{"compound": "Nb₆WIn", "space_group": "Pm3̄, No. 200", "method": "r2SCAN", "number of electrons in occupied 5p states per In atom": 2.4, "centroid of the occupied In 5p PDOS (EF = 0) [eV]": -2.53}
{"compound": "Zn(NH₃)₂(NH₂)Br", "space_group": "P2₁/c, No. 14", "method": "r²SCAN+rVV10", "number of electrons in occupied 4p states per Br atom": 5.7, "occupied Br 4p band center relative to the valence band maximum [eV]": -0.55}
{"compound": "Mg30ZnCoO32", "space_group": "P4/mmm", "method": "r²SCAN+U", "number of electrons in occupied 3d states per Zn atom": 9.9, "occupied Zn 3d band center relative to the valence band maximum [eV]": -4.69, "number of electrons in occupied 3d states per Co atom": 7.2, "occupied Co 3d band center relative to the valence band maximum [eV]": -2.30, "number of electrons in occupied 2p states per O atom": 5.5, "occupied O 2p band center relative to the valence band maximum [eV]": -2.56}
{"compound": "TaNb₂Ge", "space_group": "I4̄, No. 82", "method": "r2SCAN", "number of electrons in occupied 5d states per Ta atom": 3.9, "centroid of the occupied Ta 5d PDOS (EF = 0) [eV]": -2.06, "number of electrons in occupied 4d states per Nb atom": 4.3, "centroid of the occupied Nb 4d PDOS (EF = 0) [eV]": -2.05, "number of electrons in occupied 4s states per Ge atom": 1.2, "centroid of the occupied Ge 4s PDOS (EF = 0) [eV]": -9.60}
{"compound": "KCeAgSe₃", "space_group": "P2₁/m, No. 11", "method": "r²SCAN+rVV10", "number of electrons in occupied 3p states per K atom": 6.0, "occupied K 3p band center relative to the valence band maximum [eV]": -13.68, "number of electrons in occupied 4d states per Ag atom": 9.8, "occupied Ag 4d band center relative to the valence band maximum [eV]": -3.91, "number of electrons in occupied 5d states per Ce atom": 2.2, "number of electrons in occupied 4f states per Ce atom": 1.0}
{"compound": "C₁₀H₁₈Cl₄N₄O₂W", "space_group": "C2/c, No. 15", "method": "r²SCAN+rVV10", "number of electrons in occupied 2p states per C atom": 2.8, "occupied C 2p band center relative to the valence band maximum [eV]": -5.96, "number of electrons in occupied 2p states per O atom": 4.2, "occupied O 2p band center relative to the valence band maximum [eV]": -4.73, "number of electrons in occupied 3p states per Cl atom": 5.4, "occupied Cl 3p band center relative to the valence band maximum [eV]": -3.52}
{"compound": "C₂H₄N₅NaO₆", "space_group": "C2/c, No. 15", "method": "r²SCAN+rVV10", "number of electrons in occupied 2p states per C atom": 2.1, "occupied C 2p band center relative to the valence band maximum [eV]": -4.62, "number of electrons in occupied 2p states per O atom": 4.6, "occupied O 2p band center relative to the valence band maximum [eV]": -2.47, "number of electrons in occupied 2p states per N atom": 2.9, "occupied N 2p band center relative to the valence band maximum [eV]": -4.27}
{"compound": "AmS₂O₉", "space_group": "P1̄, No. 2", "method": "r2SCAN", "number of electrons in occupied 6d states per Am atom": 1.5, "occupied Am 6d band center relative to the valence band maximum [eV]": -4.15, "number of electrons in occupied 5f states per Am atom": 5.9, "occupied Am 5f band center relative to the valence band maximum [eV]": -1.67, "number of electrons in occupied 3p states per S atom": 1.3, "occupied S 3p band center relative to the valence band maximum [eV]": -6.35}
{"compound": "C15H13Cl2NOS", "space_group": "P-1", "method": "r²SCAN+rVV10", "number of electrons in occupied 2p states per N atom": 3.0, "occupied N 2p band center relative to the valence band maximum [eV]": -5.10, "number of electrons in occupied 3p states per S atom": 3.7, "occupied S 3p band center relative to the valence band maximum [eV]": -4.37, "number of electrons in occupied 3p states per Cl atom": 5.0, "occupied Cl 3p band center relative to the valence band maximum [eV]": -4.40}
{"compound": "GeTe₂", "space_group": "I4̄2d, No. 122", "method": "r²SCAN+rVV10", "number of electrons in occupied 4s states per Ge atom": 1.4, "occupied Ge 4s band center relative to the valence band maximum [eV]": -9.55, "number of electrons in occupied 4p states per Ge atom": 2.5, "number of electrons in occupied 5s states per Te atom": 1.8, "occupied Te 5s band center relative to the valence band maximum [eV]": -10.94, "number of electrons in occupied 5p states per Te atom": 4.1}
{"compound": "Hf₃Pd₃Al₂", "space_group": "P6₃/mcm, No. 193", "method": "r2SCAN", "number of electrons in occupied 5d states per Hf atom": 2.9, "centroid of the occupied Hf 5d PDOS (EF = 0) [eV]": -2.36, "number of electrons in occupied 4d states per Pd atom": 9.2, "centroid of the occupied Pd 4d PDOS (EF = 0) [eV]": -4.24, "number of electrons in occupied 3p states per Al atom": 2.4, "centroid of the occupied Al 3p PDOS (EF = 0) [eV]": -3.59}
{"compound": "YZr₂Ga₂", "space_group": "P4/mbm, No. 127", "method": "r2SCAN", "number of electrons in occupied 4p states per Ga atom": 2.4, "centroid of the occupied Ga 4p PDOS (EF = 0) [eV]": -1.99}
{"compound": "Ag₂HgSiTeS₃", "space_group": "Cm, No. 8", "method": "r²SCAN+rVV10", "number of electrons in occupied 4d states per Ag atom": 9.8, "occupied Ag 4d band center relative to the valence band maximum [eV]": -3.71, "number of electrons in occupied 5d states per Hg atom": 10, "occupied Hg 5d band center relative to the valence band maximum [eV]": -7.16, "number of electrons in occupied 3p states per Si atom": 2.2, "number of electrons in occupied 5s states per Te atom": 1.8}
{"compound": "Ra₂CaRuO₆", "space_group": "Fm3̄m, No. 225", "method": "r2SCAN", "number of electrons in occupied 4d states per Ru atom": 5.4, "centroid of the occupied Ru 4d PDOS (EF = 0) [eV]": -4.76, "number of electrons in occupied 2p states per O atom": 5.1, "centroid of the occupied O 2p PDOS (EF = 0) [eV]": -2.50}
{"compound": "Ba₄SrSn₅O₁₅", "space_group": "P4/mmm, No. 123", "method": "r2SCAN", "number of electrons in occupied 2p states per O atom": 5.2, "occupied O 2p band center relative to the valence band maximum [eV]": -1.79}
{"compound": "Y3S4", "space_group": "C2/m", "method": "r2SCAN", "number of electrons in occupied 4d states per Y atom": 1.9, "number of electrons in occupied 3p states per S atom": 4.7, "centroid of the occupied S 3p PDOS (EF = 0) [eV]": -4.51}